Calculated properties

Calculations on CuInGeSe4 [I-4] with r2SCAN+rVV10 yield an energy of formation of -0.44 eV/atom.
Calculations on LuAgGe [P-62m, No. 189] with r²SCAN yield an energy of formation of -0.64 eV/atom.